We ran PBE on GaAl$_{5}$PSb$_{2}$As$_{3}$ (Pm, no. 6) and found that its cell volume (Z = 1) is 302.0 Å³. We ran r2SCAN on CsTiTaO$_{5}$ (Pnma, no. 62) and found that its cell volume (Z = 4) is 496.6 Å³. When MoIrCo$_{3}$Ni$_{3}$ (P$\bar{4}$m2, no. 115) is calculated with LDA (remark: doubtful), the cell volume is 87.99 Å³ and the number of formula units Z is 1. We ran HSE06 on Mg3AuGa3Ge2 (P-62m) and found that its cell volume (9 atoms) is 165.7 Å³. When Y$_{5}$Ru$_{2}$ (C2/c, no. 15) is calculated with PBEsol, the cell volume (Z = 4) is 696.9 Å³. When CoPtNi$_{2}$ (I$\bar{4}$m2, no. 119) is calculated with PBEsol, the cell volume (Z = 2) is 93.40 Å³ and the volume per atom is 11.68 Å³. When LuSbS$_{3}$ (P2$_{1}$/m, no. 11) is calculated with r2SCAN+D4, the cell volume (10 atoms) is 245.8 Å³ and the volume per atom is 24.58 Å³. When AgInSn (P4$_{2}$/mmc, no. 131) is calculated with r2SCAN, the cell volume is 148.1 Å³ and the number of atoms in the cell is 6. We ran PBEsol on PbRhF$_{6}$ (R$\bar{3}$, no. 148) and found that its cell volume (hexagonal axes, Z = 3) is 368.7 Å³. When Ru$_{2}$CoPtNi$_{2}$ (P4mm, no. 99) is calculated with PET-OMat-S (machine-learned potential), the cell volume (Z = 1) is 75.55 Å³. We ran WC on Ca$_{4}$Cl$_{5}$F$_{3}$ (P$\bar{4}$3m, no. 215) and found that its cell volume is 246.3 Å³ and its number of atoms in the cell is 12. We ran r2SCAN+rVV10 on Tl$_{3}$CeBr$_{7}$ (Cm, no. 8) and found that its cell volume is 763.4 Å³, its number of formula units Z is 2 and its volume per atom is 34.70 Å³.